First-principles data

When Ca2Ru3O8 (C2/m) is calculated with DFT (PBEsol) (remark: doubtful), the unit-cell volume is 315.1 Å³ and the number of formula units Z is 2.

We ran DFT (PBE) on Nb4Fe2C (Fd-3m) and found that its unit-cell volume is 1628 Å³ and its number of formula units Z is 16.

When FeCo2Ni (I-4m2) is calculated with PET-OMat-S (machine-learned potential), the unit-cell volume (8 atoms) is 88.33 Å³.

When Cd2HgSeTe2 (Imm2) is calculated with DFT (PBEsol) (remark: doubtful: it relaxed to a cell whose proportions differ from the given one's by over 8%), the unit-cell volume (Z = 2) is 387.0 Å³ and the volume per atom is 32.25 Å³.

We ran r2SCAN meta-GGA on Sb2B3N5 (I-4m2) and found that its unit-cell volume (Z = 2) is 186.5 Å³.

When Ga4S3Te3 (C2/m) is calculated with r²SCAN+rVV10, the unit-cell volume is 480.5 Å³, the number of formula units Z is 2 and the volume per atom is 24.02 Å³.

We ran DFT (PBEsol) on ScInO3 (Cm) and found that its unit-cell volume (20 atoms) is 251.0 Å³ and its volume per atom is 12.55 Å³.

When HfCo3 (Pm-3m) is calculated with SevenNet-l3i5 (machine-learned potential), the unit-cell volume (4 atoms) is 51.83 Å³.

When GeAs (R3m) is calculated with r2SCAN meta-GGA, the unit-cell volume (hexagonal axes, Z = 9) is 417.4 Å³ and the volume per atom is 23.19 Å³.

We ran r2SCAN meta-GGA on Ca4Cu2Zn3 (C2/m) and found that its unit-cell volume is 421.0 Å³ and its number of formula units Z is 2.

When YBO2S (Cmc2_1) is calculated with HSE06 hybrid DFT, the unit-cell volume is 369.1 Å³, the number of formula units Z is 4 and the volume per atom is 18.45 Å³.

We ran EAM (force field) on PdCo2Pt5Ni2 (P2/m) and found that its unit-cell volume (Z = 1) is 132.3 Å³ and its volume per atom is 13.23 Å³.

When Rb2VF4 (I4/mmm) is calculated with HSE06 hybrid DFT, the unit-cell volume is 244.7 Å³ and the number of formula units Z is 2.

We ran r²SCANh on thortveitite-type Mn2P2O7 and found that its unit-cell volume (22 atoms) is 251.0 Å³ and its volume per atom is 11.41 Å³.

When HfZrIn2N4 (Imma) is calculated with PET-MAD-S 1.6 (machine-learned potential), the unit-cell volume (32 atoms) is 395.5 Å³.

We ran HSE06 hybrid DFT on Cd4STe3 (R3m) and found that its unit-cell volume (hexagonal axes) is 785.5 Å³ and its number of atoms in the cell is 24.

We ran DFT (PBEsol) on RbScGeBr3Cl3 (P1) and found that its unit-cell volume is 296.4 Å³, its number of atoms in the cell is 9 and its volume per atom is 32.94 Å³.

When SrPdO3 (C2/m) is calculated with DFT (PBEsol), the unit-cell volume is 266.7 Å³, the number of atoms in the cell is 20 and the volume per atom is 13.34 Å³.

We ran optB86b-vdW on Ba2MoO5 (P4mm) and found that its unit-cell volume (Z = 1) is 139.6 Å³.

When Sb (Pm-3m) is calculated with PET-OMAD-S (machine-learned potential), the unit-cell volume (1 atom) is 28.69 Å³.

When IrIn2 (Fm-3m) is calculated with r2SCAN meta-GGA, the unit-cell volume (12 atoms) is 256.6 Å³.

We ran r2SCAN meta-GGA on Ag4Al3 (Immm) and found that its unit-cell volume is 228.6 Å³ and its number of formula units Z is 2.

We ran HSEsol on Pb15ZnTe16 (R3m) and found that its unit-cell volume (hexagonal axes) is 3189 Å³ and its number of formula units Z is 3.

When Hg4ZnSe2Te3 (R3m) is calculated with PET-MAD-S 1.6 (machine-learned potential), the unit-cell volume (hexagonal axes, 30 atoms) is 951.9 Å³.